tetragonal PbLi$_{2}$SiS$_{4}$ (#121) | phonons at Γ and the response to a field (r2SCAN) | effective polar optical phonon energy ħω_po: 20 meV